Calculated properties

Within r2SCAN+rVV10, monoclinic Be2AlPN4 (space group Pc) is found to have a net moment per formula unit of 0.00 μB.

Within r2SCAN+rVV10, tetragonal Ba4Co2S4I5 (space group I4/m) is found to have a total magnetic moment of 1.00 μB per formula unit.

Within r²SCAN, orthorhombic LaPrSn6 (space group Amm2) (remark: 4f moments left out) is found to have a net magnetic moment of 0.00 μB per formula unit.

Within r2SCAN+rVV10, SrHgSiS4 (space group I-4) is found to have a total magnetic moment of 0.00 μB per formula unit.

Within r²SCAN, tetragonal ScMn4Al8 (space group I4/mmm) is found to have a total spin moment per formula unit of 0.00 μB.

tetragonal Ru2OsGa3Al3 (space group P4/nmm) was studied in r²SCAN, where its net moment per formula unit equals 0.00 μB.

Within r²SCAN, LiBaGdS3 (space group C2/m) is found to have a net magnetic moment of 0.00 μB/formula unit.

cubic MnPd2Sn (space group Fm-3m) was studied in HSE12s, where its magnetic moment per formula unit equals 4.68 μB.